crystal  space group  theory  result
orthorhombic PtK$_2$F$_6$  No. 62  r²SCAN+rVV10  volume of the conventional unit cell 573.5 Å³; number of atoms in the cell 36
Ge₃SSeTe  Cm  DFT-r2SCAN  cell volume 294.6 Å³; number of formula units Z 2
orthorhombic RhCa$_3$C$_4$  No. 71  DFT-r2SCAN  unit-cell volume (16 atoms) 232.6 Å³; volume per atom 14.54 Å³
tetragonal Cu$_3$CoSc$_4$  No. 123  DFT-r2SCAN  unit cell volume 133.0 Å³; number of atoms in the cell 8